Task: estimate the r2SCAN+rVV10 result for TaNbCTe2 (No. 156).
Answer: Im ε_inter at ħω = 3 eV 14 and Im ε_inter at ħω = 5 eV 10

Q: What does r²SCAN give for Mg3Pt2In (No. 227)?
A: The Im ε_inter at ħω = 0.5 eV is 102, the Im ε_inter at ħω = 0.75 eV is 55, the Im ε_inter at ħω = 1 eV is 39, the Im ε_inter at ħω = 1.25 eV is 34, the Im ε_inter at ħω = 1.5 eV is 30 and the Im ε_inter at ħω = 2 eV is 20.